Calculated properties

| formula | space group | case | method | remark | work function [eV] |
|---|---|---|---|---|---|
| Mo2Ir3B5 | Imm2 | (011) surface, ending in Mo over B, Ir, B, Mo and Ir | DFT-r2SCAN | - | 4.66 |
| LaYPd<sub>2</sub>As<sub>2</sub> (0001) surface | P-3m1, trigonal | terminated by half a plane of La, with As beneath | DFT-r2SCAN | - | 2.18 |
| Ti<sub>3</sub>CrC<sub>2</sub>As<sub>2</sub> (10-12) surface | P3m1, trigonal | TiAs-terminated, with half a plane of C, TiAs and Ti beneath | DFT-r2SCAN | - | 4.80 |
| MoVS<sub>3</sub>Se | - | atomically thin sheet | LDA+SOC | doubtful | 6.15 |
| B₂C₂Er | P4/mbm, tetragonal | (101)-oriented surface, outermost layer half a plane of Er, subsurface BC | DFT-r2SCAN | - | 2.95 |
| GdFe<sub>4</sub>Al<sub>8</sub> (101) surface | I4/mmm, tetragonal | GdFe<sub>2</sub>Al<sub>2</sub>-terminated, with Al beneath | DFT-r2SCAN | - | 3.72 |
| La<sub>3</sub>Y<sub>2</sub>Mg<sub>3</sub> (013) surface | Immm, orthorhombic | Y-terminated, with Mg beneath | DFT-r2SCAN | - | 3.20 |
| Ti<sub>7</sub>VN<sub>8</sub> (110) surface | Fm-3m, cubic | Ti<sub>3</sub>VN<sub>4</sub>-terminated, with Ti<sub>4</sub>N<sub>4</sub> beneath | DFT-r2SCAN | - | 3.19 |
| FeCl2 | - | sheet, two layers, parallel, Cl over Cl | r2SCAN+rVV10 | - | 5.42 |
| Ra<sub>3</sub>RuO<sub>6</sub> (111) surface | C2/m, monoclinic | - | DFT-r2SCAN | - | 4.38 |
| Y<sub>2</sub>Rh<sub>3</sub>Ge (10-11) surface | R-3m, rhombohedral | terminated by half a plane of Y, with Rh beneath | DFT-r2SCAN | - | 3.64 |
| V<sub>2</sub>Cu (010) surface | Immm, orthorhombic | - | DFT-r2SCAN | - | 4.06 |